Simulation summary

r²SCAN+rVV10 predicts that Zn2SnS4 (space group I-42m) has a cell volume of 308.6 Å³ and a number of atoms in the cell of 14. PBE predicts that NiRuSi2 (space group P2_1) has a cell volume (8 atoms) of 98.48 Å³ and a volume per atom of 12.31 Å³. WC gives Ga3AlS4Te2 (space group Cm) a cell volume of 505.7 Å³ and a number of formula units Z of 2. r2SCAN gives Si3BN5 (space group C2/m) a cell volume of 375.1 Å³, a number of atoms in the cell of 36 and a volume per atom of 10.42 Å³. r2SCAN gives GaIrTiSr (space group F-43m) a cell volume of 288.6 Å³ and a number of formula units Z of 4. r2SCAN predicts that TiAs (space group Fm-3m) has a cell volume (8 atoms) of 138.6 Å³. MACE-MPA-0 (machine-learned potential) predicts that Cu has a cell volume of 48.22 Å³ and a number of atoms in the cell of 4. PET-OMAD-S (machine-learned potential) gives InTl2SbS4 (space group P-42c) a cell volume of 430.0 Å³, a number of formula units Z of 2 and a volume per atom of 26.87 Å³. PET-OMAD-S+D3(BJ) (machine-learned potential) predicts that PbSi5N8 (space group Pm) has a cell volume (14 atoms) of 156.3 Å³. rVV10 gives BiSn2SbTe5 (space group R3m) a cell volume (hexagonal axes, Z = 3) of 955.1 Å³ and a volume per atom of 35.37 Å³. r2SCAN gives AgO2 (space group Cccm) a cell volume (12 atoms) of 157.0 Å³. PBEsol predicts that CuNi2Zr2 (space group C2/c) has a cell volume (Z = 4) of 300.6 Å³. r2SCAN gives MnNbH3 (space group Cmcm) a cell volume of 151.4 Å³, a number of formula units Z of 4 and a volume per atom of 7.570 Å³. HISS gives InGeTe2 (space group R-3m) a cell volume (hexagonal axes) of 334.4 Å³, a number of atoms in the cell of 12 and a volume per atom of 27.86 Å³. r2SCAN predicts that IrLaP (space group I4_1md) has a cell volume of 248.4 Å³ and a number of atoms in the cell of 12. PBEsol predicts that Al5AsSe4 (space group Immm) has a cell volume (20 atoms) of 384.6 Å³.